Simulation summary

According to r²SCAN, BiLaCs2Se4 (P2/m, No. 10) has an average distance from Cs to its 6 nearest neighbors of 3.630 Å.